First-principles data

r²SCAN predicts that orthorhombic copper(II) tantalate has a volume of the conventional unit cell (36 atoms) of 425.2 Å³. r2SCAN+D4 gives UXeF₉ (space group P-1, no. 2) a volume of the conventional unit cell (11 atoms) of 174.8 Å³. r²SCAN predicts that AuTaO₄ (space group Imma, no. 74) has a cell volume V of 355.7 Å³ and a number of atoms in the cell of 24. GGA-PBEsol gives Zr₂Ti₂N₃ (space group C2/m, no. 12) a unit cell volume (14 atoms) of 169.2 Å³ and a volume per atom of 12.08 Å³. LDA predicts that LiMgAs (space group F-43m, no. 216) has a volume of the conventional unit cell (Z = 4) of 225.3 Å³. r²SCAN gives V3(PO4)2 (space group P4332) a volume of the unit cell of 534.0 Å³ and a number of atoms in the cell of 52. r2SCAN+rVV10 gives Cd₃InAsS₃ (space group P3m1, no. 156) a cell volume (8 atoms) of 207.0 Å³ and a volume per atom of 25.88 Å³. rVV10 predicts that Pb₂TeSe₆ (space group C2/m, no. 12) has a cell volume V of 524.3 Å³, a number of formula units Z of 2 and a volume per atom of 29.13 Å³. LDA predicts that silicon diselenide (SiSe₂) (space group P-3m1, no. 164) has a conventional cell volume of 61.94 Å³ and a number of formula units Z of 1. PET-OMat-S+D3(BJ) (machine-learned potential) gives antimony selenide (Sb₂Se₃) (space group C2/m, no. 12) a cell volume (20 atoms) of 534.8 Å³. PBE+D3(BJ) predicts that NbW₂MoSe₈ (space group P3m1, no. 156) has a unit-cell volume of 241.5 Å³ and a number of formula units Z of 1. GGA-PBE predicts that Be₂Ge₂As₃P (space group Pm, no. 6) has a unit cell volume of 158.3 Å³ and a number of atoms in the cell of 8. r²SCAN gives cesium lithium tungstate (CsLiWO₄) (space group F-43m, no. 216) a volume of the unit cell (Z = 4) of 604.2 Å³ and a volume per atom of 21.58 Å³. PW91 predicts that Y₂TaSbO₈ (space group P2, no. 3) has a conventional cell volume (Z = 1) of 152.8 Å³ and a volume per atom of 12.73 Å³. LDA gives Ag₅InSnSb (space group Pmm2, no. 25) a unit cell volume of 151.3 Å³, a number of formula units Z of 1 and a volume per atom of 18.92 Å³. HSE predicts that Hf₂NbIn (space group Cmcm, no. 63) has a unit cell volume of 331.9 Å³ and a number of atoms in the cell of 16. GGA-PBEsol predicts that Ba₂SrNSb (space group P4/mmm, no. 123) has a unit cell volume of 152.5 Å³ and a number of atoms in the cell of 5. GGA-PBEsol predicts that InCdF3 (space group Pm-3m) has a unit cell volume (Z = 1) of 84.98 Å³. GGA-PBEsol predicts that cubic rubidium cadmium fluoride (space group Pm-3m, no. 221) has a unit-cell volume of 86.46 Å³ and a number of formula units Z of 1. r²SCAN gives Lu₃YMg₂Cd₂ (space group P-4m2, no. 115) a cell volume V of 202.2 Å³, a number of formula units Z of 1 and a volume per atom of 25.27 Å³. r²SCAN gives SrCaMg₂Sn₂ (space group P-3m1, no. 164) a cell volume V of 170.5 Å³ and a number of formula units Z of 1. GGA-PBE gives CaZnO₂ (space group P3m1, no. 156) a volume of the conventional unit cell of 60.17 Å³ and a number of atoms in the cell of 4. r²SCAN predicts that hafnium silicate (HfSiO₄) (space group Fmmm, no. 69) has a cell volume of 1121 Å³ and a number of atoms in the cell of 48. GGA-PBE gives LiIr2B (space group Fm-3m) a unit cell volume of 171.5 Å³ and a number of formula units Z of 4.